{"compound": "Ag2Se3Si", "space_group": "Cmc2_1", "method": "PET-OMat-S (machine-learned potential)", "cell volume V [Å³]": 611.9, "number of formula units Z": 4}
{"compound": "O7Sc2Si2", "space_group": "P2_1/c", "method": "r²SCAN+rVV10", "cell volume V (22 atoms) [Å³]": 248.6}
{"compound": "In2S5Sb2Te", "space_group": "Cm", "method": "HSE06+D3(BJ)", "conventional cell volume [Å³]": 479.2, "number of formula units Z": 2}
{"compound": "AlB4NP4", "space_group": "R3m", "method": "DFT (LDA)", "cell volume V (hexagonal axes, 30 atoms) [Å³]": 341.1}
{"compound": "SnPTe3", "space_group": "P21/m", "method": "DFT-r2SCAN", "conventional cell volume (Z = 2) [Å³]": 311.4}
{"compound": "ordered Ga0.125Al0.875N", "space_group": "P3m1", "method": "PET-OMat-S+D3(BJ) (machine-learned potential)", "unit cell volume [Å³]": 168.7, "number of atoms in the cell": 16}
{"compound": "Cu2LaMg2", "space_group": "I4/mmm", "method": "DFT-r2SCAN", "unit cell volume (10 atoms) [Å³]": 210.8, "volume per atom [Å³]": 21.08}
{"compound": "CuPt-ordered InSb0.5As0.5", "space_group": "R3m", "method": "DFT-PBEsol", "cell volume V (hexagonal axes) [Å³]": 383.3, "number of atoms in the cell": 12, "volume per atom [Å³]": 31.94}
{"compound": "SrSnZnSb2", "space_group": "Cmc21", "method": "PET-MAD-S 1.6 (machine-learned potential)", "unit-cell volume (20 atoms) [Å³]": 585.3}
{"compound": "Tl2Ag2TiS4", "space_group": "I-42m", "method": "r²SCAN+rVV10", "unit cell volume (Z = 2) [Å³]": 511.0}
{"compound": "ClCuFH", "space_group": "R3m", "method": "PBE+D3(BJ)", "volume of the unit cell (hexagonal axes, 12 atoms) [Å³]": 209.2, "volume per atom [Å³]": 17.43}
{"compound": "O2PbZr2", "space_group": "I4/mmm", "method": "r²SCAN+rVV10", "unit cell volume (10 atoms) [Å³]": 161.4}
{"compound": "BaIn6Sn2", "space_group": "P4/mmm", "method": "DFT-PBEsol", "volume of the unit cell (9 atoms) [Å³]": 257.0}
{"compound": "TiTa2GeC2", "space_group": "P63/mmc", "method": "DFT-r2SCAN", "unit cell volume (12 atoms) [Å³]": 153.4}
{"compound": "CdMg5SeTe5", "space_group": "P31m", "method": "PET-OMat-S (machine-learned potential)", "unit-cell volume [Å³]": 402.0, "number of formula units Z": 1}
{"compound": "LuS2", "space_group": "P4/nmm", "method": "vdW-DF3-opt2", "unit cell volume (Z = 2) [Å³]": 110.9, "volume per atom [Å³]": 18.48}
{"compound": "Mo2S3Se5Sn2", "space_group": "P3m1", "method": "r²SCAN+rVV10", "unit-cell volume [Å³]": 267.5, "number of formula units Z": 1, "volume per atom [Å³]": 22.29}
{"compound": "AgPtW", "space_group": "P4/nmm", "method": "DFT-HSE06", "unit cell volume (6 atoms) [Å³]": 95.98}
{"compound": "B2Co2Ta", "space_group": "Fmmm", "method": "optB86b-vdW", "unit cell volume (Z = 4) [Å³]": 190.9}
{"compound": "CaLi2OTe", "space_group": "P4/mmm", "method": "DFT-HSE06", "cell volume V [Å³]": 87.08, "number of atoms in the cell": 5}
{"compound": "Ti3Ge", "space_group": "Cmcm", "method": "DFT-PBEsol", "unit cell volume [Å³]": 248.5, "number of formula units Z": 4}
{"compound": "CuO3Si", "space_group": "P-1", "method": "r²SCAN+U", "unit cell volume (20 atoms) [Å³]": 224.0}
{"compound": "NbCuGe", "space_group": "I4/mmm", "method": "DFT-r2SCAN", "cell volume V [Å³]": 177.0, "number of atoms in the cell": 12}
{"compound": "Al4C3Mo", "space_group": "R-3m", "method": "DFT-r2SCAN", "conventional cell volume (hexagonal axes, Z = 12) [Å³]": 1180}